CaNi4Ge2 [P42/mnm, no. 136] by r2SCAN → energy above hull 15 meV/atom, cohesive energy 4.46 eV/atom, states at Fermi level 0.61 per eV per atom, unenhanced Sommerfeld coefficient 10.01 mJ/(mol K²), density 7.15 g/cm³
Y3AlO6 [Cmc21, no. 36] by r2SCAN, quasi-harmonic to first order, at constant pressure, with the electrons' part, if any → heat capacity at constant pressure at 300 K by r2SCAN 193 J/(mol K)
ScNi3Zn9 [C2/m] by r2SCAN → energy above hull 1 meV/atom, cohesive energy 2.67 eV/atom, states at Fermi level 0.38 per eV per atom, unenhanced Sommerfeld coefficient 11.8 mJ/(mol K²), density 7.58 g/cm³
NbPt3 [P4/mmm, no. 123] by PBEsol+DMFT → electronic heat capacity coefficient γ 7.784 mJ/(mol K²)
W2Ni6Ru [C2/m] by r2SCAN → energy above hull 80 meV/atom, cohesive energy 5.56 eV/atom, states at Fermi level 0.75 per eV per atom, unenhanced Sommerfeld coefficient 15.84 mJ/(mol K²), density 12.66 g/cm³, formation energy with spin-orbit coupling 0.021 eV/atom
caesium hexafluorobismuthate (CsBiF6) [R-3, no. 148] by r2SCAN → isochoric heat capacity (50 K) 71.2 J/(mol K), isochoric heat capacity (100 K) 112.8 J/(mol K), isochoric heat capacity (200 K) 153.6 J/(mol K), isochoric heat capacity (298 K) 172.8 J/(mol K), isochoric heat capacity (600 K) 192.0 J/(mol K), isochoric heat capacity (1000 K) 196.8 J/(mol K)
Ru2Rh5Pt5 [C2/m, no. 12] by r2SCAN → energy above hull 30 meV/atom, cohesive energy 5.69 eV/atom, states at Fermi level 1.19 per eV per atom, unenhanced Sommerfeld coefficient 33.7 mJ/(mol K²), density 16.29 g/cm³, formation energy with spin-orbit coupling -0.010 eV/atom
La6As3Se2S [C2/m, no. 12] by r2SCAN+rVV10 → energy above hull 4 meV/atom, cohesive energy 5.71 eV/atom, states at Fermi level 0.39 per eV per atom, unenhanced Sommerfeld coefficient 11.0 mJ/(mol K²), density 6.10 g/cm³
Ba4Ir2O9 [P-3m1] by r2SCAN → vibrational entropy (50 K) 46 J/(mol K), vibrational entropy (100 K) 136 J/(mol K), vibrational entropy (200 K) 291 J/(mol K), vibrational entropy (298 K) 406 J/(mol K), vibrational entropy (600 K) 644 J/(mol K), vibrational entropy (1000 K) 828 J/(mol K)
Ba2Pd6InAs [R-3m, no. 166] by r2SCAN → energy above hull 50 meV/atom, cohesive energy 4.06 eV/atom, states at Fermi level 0.17 per eV per atom, unenhanced Sommerfeld coefficient 3.9 mJ/(mol K²), density 7.90 g/cm³
Mo2CoIr5 [Amm2, no. 38] by r2SCAN → energy above hull 21 meV/atom, cohesive energy 6.75 eV/atom, states at Fermi level 0.64 per eV per atom, unenhanced Sommerfeld coefficient 12.00 mJ/(mol K²), density 17.91 g/cm³, formation energy with spin-orbit coupling -0.293 eV/atom
Co2NiIr [I-4m2] by r2SCAN → energy above hull 13 meV/atom, cohesive energy 5.31 eV/atom, states at Fermi level 0.68 per eV per atom, unenhanced Sommerfeld coefficient 6.40 mJ/(mol K²), density 12.93 g/cm³, formation energy with spin-orbit coupling -0.009 eV/atom